First-principles data

DFT-r2SCAN run on MgZn2-type CaCd2 finished: D_calc = 5.90 g cm⁻³, electronic DOS g(E_F) = 0.40 per eV per atom
DFT-r2SCAN run on monoclinic Au5Hg [C2/m, no. 12] finished: D_calc = 18.12 g cm⁻³, energy relative to competing phases = 34 meV atom⁻¹, energy of cohesion = 2.90 eV per atom, electronic DOS g(E_F) = 0.28 per eV per atom
DFT-r2SCAN run on cubic Ni2MnSi [Fm-3m, no. 225] finished: D_calc = 7.33 g cm⁻³, energy relative to competing phases = 70 meV atom⁻¹, energy of cohesion = 4.74 eV per atom, electronic DOS g(E_F) = 0.50 per eV per atom
r²SCAN+rVV10 run on tetragonal HgGaBSe4 [I-4, no. 82] finished: D_calc = 6.04 g cm⁻³, energy of cohesion = 3.36 eV per atom
r²SCAN+rVV10 run on orthorhombic BaSn2S5 [Pccn, no. 56] finished: D_calc = 4.39 g cm⁻³, energy relative to competing phases = 7 meV atom⁻¹, energy of cohesion = 4.11 eV per atom [measured: BaSn2S5 (orthorhombic): density = 4.407 g/cm³ (single crystal, X-ray diffraction)]
r²SCAN+rVV10 run on hexagonal Cs2Ga18Se19 [P-6, no. 174] finished: D_calc = 4.12 g cm⁻³, energy of cohesion = 3.48 eV per atom
DFT-PBE run on orthorhombic CsNbB2O6 [Pmn2_1, no. 31] finished: D_calc = 3.71 g cm⁻³, energy relative to competing phases = -18 meV atom⁻¹, energy of cohesion = 6.42 eV per atom
DFT-r2SCAN run on hexagonal LuAuIn [P-62m, no. 189], without spin polarization finished: D_calc = 12.37 g cm⁻³, energy of cohesion = 4.18 eV per atom, electronic DOS g(E_F) = 0.30 per eV per atom